Calculated properties

compound, method, log₁₀(p/cm⁻³), decimal logarithm of the solubility in atoms per cubic centimetre, dopant chemical potential relative to saturation [eV]
"hexagonal 4H-SiC with Al at a doping level of 10^17.8 cm⁻³ (growth conditions: 1550 °C, anion share 1)", HSE06 defect energies in mass action, 16.91, 19.38, -1.09